ZnAlAsSe in R3m, Se vacancy / r²SCAN with HSE06 band edges (remark: further charges may be stable) / transition level above valence band (+2/0): 0.99 eV / transition level below conduction band (+2/0): 1.43 eV / transition level above valence band (0/-2): 1.92 eV / transition level below conduction band (0/-2): 0.50 eV
LaScP in I4/mmm, (100) surface, 4.2 Å film / rev-vdW-DF2 / density of states within about 0.2 eV of the Fermi level: 1.470 states/eV per atom
ordered MgSe₀.₂S₀.₈ in I4/mmm, at 300 K / r2SCAN / median free path (heat carriers): 37 nm / median speed (heat carriers): 3.7 km/s / median lifetime (heat carriers): 10 ps
Cd2PdBr8 in C2/m / HSE06 / theoretical band gap: 1.63 eV
NiRhTeO₆ in P4₂nm, at 300 K / r²SCAN+U / lattice thermal conductivity (a): 25 W/(m K) / lattice thermal conductivity (b): 25 W/(m K) / lattice thermal conductivity (c): 35 W/(m K)
Ag₁.₅Cu₁.₅AsS₄ in Pmn2₁, disordered solid solution / r2SCAN / mixing energy: 18.5 meV/atom / interaction parameter: 0.197 eV per shared site / density: 4.73 g/cm³ / volume above Vegard's law: -0.3 %
RbAgMoCl6 in P312 / r²SCAN+U+rVV10 / mean electron mass: 1.50 m_e
Ba-Pd-Zn compound BaPdZn in P6̄m2 / r2SCAN / states at the Fermi level: 0.43 per eV per atom
NaTlZnF6 in P-31c / r2SCAN / electron density of states mass: 0.71 m_e / effective density of conduction states at 300 K: 1.5e+19 per cm³ / distance to the next conduction band: 0.69 eV / hole mass: 32 m_e / hole density of states mass: 31 m_e / effective density of valence states at 300 K: 4.4e+21 per cm³
Zn-Al compound Zn₇Al in P6̄m2 / PBEsol (remark: without LO-TO splitting) / top optical phonon: 315 cm-1
film of Bi₂Te₂S(0001) (R3̄m) on germanium selenide (001) (Pnma) / r²SCAN+rVV10 / work of separation: 0.24 J/m² / shortest distance across: 3.24 Å
zinc blende beryllium sulfide, +2% biaxial strain in the (001) plane, other dimensions held / LDA / theoretical band gap: 3.75 eV; vs measured: unstrained BeS (F-43m): band gap 5.5 eV